DFT results

Nb1 P4 [C2/c, #15] | mBEEF | average DOS within approximately ±0.4 eV of the Fermi level 0.407 states/eV per atom
G-phase MnAl12, pressurized to 20 GPa | OFR2 | average DOS within approximately ±0.4 eV of the Fermi level 0.232 states/eV per atom
N6 Nb5 Ta1 [P-62m, #189] | r2SCAN meta-GGA | average DOS within approximately ±0.4 eV of the Fermi level 0.190 states/eV per atom | maximum zone-centre vibrational frequency of the computational cell 666.4 1/cm | mixing energy relative to NbN and TaN in the P63/mmc structure -2.979 meV/atom
Mg3 Mo1 N3 [Cmcm, #63] | GAM (remark: doubtful: it relaxed to a cell whose proportions differ from the given one's by over 8%) | average DOS within approximately ±0.4 eV of the Fermi level 0.282 states/eV per atom
Co1 Pt1 Ru1 Ta1 [Pmmm, #47], point defect Ni_Co, 1 of 8 replaced | DFT (PBEsol) | average DOS within approximately ±0.4 eV of the Fermi level 0.762 states/eV per atom
ThCo9Si2 [I41/amd] | HSE06 hybrid DFT (remark: doubtful: it relaxed to a cell whose proportions differ from the given one's by over 8%) | average DOS within approximately ±0.4 eV of the Fermi level 0.345 states/eV per atom | spin polarisation near the Fermi level 0.60 % | highest spin moment of any atom 1.950 μ_B
Ni7 Pd1 Si8 [Cm, #8] | DFT (PBEsol) | average DOS within approximately ±0.4 eV of the Fermi level 0.282 states/eV per atom
La6RhCo [R-3] | HSEsol | average DOS within approximately ±0.4 eV of the Fermi level 0.877 states/eV per atom